Simulation summary

Mo3Lu/a-ZrO2 stack by r²SCAN with HSE06 band edges (remark: a learned potential made the glass; doubtful) → hole barrier 4.18 eV
Mo(110) contact to single-layer PbI2 by r²SCAN+rVV10 with HSE06 band edges (remark: the sheet didn't stay whole; this method failed a lab check: a barrier's change between two contacts, against spectra) → hole barrier 1.66 eV